Computed values

In8Se [I4/mmm] by r²SCAN → mass per unit volume 6.95 g/cm3, cohesive energy per atom 2.47 eV atom⁻¹, DOS at the Fermi level 0.45 per eV per atom
Nb5Ga3 [I4/mcm] by GGA-PBEsol → mass per unit volume 8.50 g/cm3, ΔE vs. competing phases 8 meV atom⁻¹, DOS at the Fermi level 0.59 per eV per atom
Cu2NiGe [P4/mmm] by r²SCAN → mass per unit volume 9.06 g/cm3, cohesive energy per atom 4.13 eV atom⁻¹, DOS at the Fermi level 0.445 per eV per atom
Zr5In3 [P6_3/mcm] by r²SCAN → mass per unit volume 7.21 g/cm3, ΔE vs. competing phases 39 meV atom⁻¹, cohesive energy per atom 4.79 eV atom⁻¹, DOS at the Fermi level 0.92 per eV per atom
YPd4AgHg [Cmmm] by r²SCAN → mass per unit volume 11.18 g/cm3, ΔE vs. competing phases 23 meV atom⁻¹, cohesive energy per atom 3.96 eV atom⁻¹, DOS at the Fermi level 0.22 per eV per atom
La3GaO6 [Cmc2_1] by r²SCAN → mass per unit volume 6.12 g/cm3, ΔE vs. competing phases -6 meV atom⁻¹, cohesive energy per atom 6.51 eV atom⁻¹
amorphous Ti83Nb17 oxide by r2SCAN+rVV10 (remark: a learned potential made the glass) → mass density ρ_m 4.114 g/cm3, tensile modulus 121.229 GPa, mean cationic coordination number ⟨CN⟩ 5.699, avg. bond length 1.947 Å, formation energy per atom -3.205 eV atom⁻¹
InAsSTe2 [Imm2] by GGA-PBEsol → mass per unit volume 6.081 g/cm3, nearest-neighbor distance averaged over all atoms 2.777 Å, cell parameter a 3.996 Å, cell length b 5.816 Å, unit cell dimension c 22.42 Å, average nearest-neighbor distance at the 6-coordinate As site 2.839 Å
B-gadolinium sesquioxide by r²SCAN → mass per unit volume 8.33 g/cm3, ΔE vs. competing phases 21 meV atom⁻¹, cohesive energy per atom 7.01 eV atom⁻¹; vs experiment: density 8.298 g/cm³ (monoclinic)
ZrVGe2 [Cmmm] by r²SCAN → mass per unit volume 7.15 g/cm3, ΔE vs. competing phases 34 meV atom⁻¹, cohesive energy per atom 5.16 eV atom⁻¹, DOS at the Fermi level 0.45 per eV per atom
V5Cu [Cmmm] by r²SCAN → mass per unit volume 6.796 g/cm3, nearest-neighbor distance averaged over all atoms 2.494 Å, cell parameter a 4.279 Å, cell length b 12.03 Å, unit cell dimension c 3.021 Å, average nearest-neighbor distance at the 14-coordinate Cu site 2.746 Å
Ti2Nb3Co5 [P4/mmm] by r²SCAN → mass per unit volume 8.296 g/cm3, nearest-neighbor distance averaged over all atoms 2.555 Å, cell parameter a 2.809 Å, unit cell dimension c 16.98 Å, average nearest-neighbor distance at the 14-coordinate Co site 2.783 Å